| formula | space group | system | method | remark | result |
|---|---|---|---|---|---|
| wolframite-type zinc tungsten oxide | - | Zn self-interstitial | r²SCAN with HSE06 band edges | further charges may be stable | transition level ε(+2/+1) measured from the VBM 3.57 eV; transition level ε(+2/+1) measured down from the CBM 0.82 eV |
| Sr2SnS4 | Ama2 | S vacancy, site 4b at 0.25 0.07 0.81 | r²SCAN+rVV10 with HSE06 band edges | further charges may be stable | transition level ε(+2/0) measured from the VBM 1.25 eV; transition level ε(+2/0) measured down from the CBM 2.36 eV |
| Li2Pt(IO3)6 | P3 | interstitial O | r²SCAN with HSE06 band edges | - | transition level ε(+2/0) measured from the VBM 1.18 eV; transition level ε(+2/0) measured down from the CBM 2.36 eV; transition level ε(0/-2) measured from the VBM 2.35 eV; transition level ε(0/-2) measured down from the CBM 1.19 eV |
| 2H-molybdenum(IV) telluride | - | I incorporated on the Te sublattice | HSE06 | - | transition level ε(+1/0) measured from the VBM 0.78 eV; donor ionization energy (+1/0) 0.43 eV |
| c-elemental silicon | - | Cu–In complex (Cu$_{i}$–In$_{Si}$) | HSE06 | at or just beyond a band edge in HSE06 | transition level ε(+1/0) measured from the VBM -0.07 eV; donor ionization energy (+1/0) 1.21 eV |
| Ba6Te3SeS2 | C2/m | Te vacancy, site 2a at 0 0 0 | r²SCAN+rVV10 with HSE06 band edges | further charges may be stable | transition level ε(+2/+1) measured from the VBM 1.35 eV; transition level ε(+2/+1) measured down from the CBM 1.00 eV |
| AsBi$_{2}$Ca$_{6}$P | P2$_{1}$/c, No. 14 | missing P atom | r²SCAN+rVV10 with HSE06 band edges | - | transition level ε(+2/+1) measured from the VBM 0.54 eV; transition level ε(+2/+1) measured down from the CBM 0.82 eV; transition level ε(+1/0) measured from the VBM 1.36 eV; donor ionization energy (+1/0) 0.01 eV |
| galena (lead monosulfide) | - | Li incorporated on the Pb sublattice | HSE06 | - | acceptor ionization energy (0/-1) 0.00 eV; transition level ε(0/-1) measured down from the CBM 0.81 eV |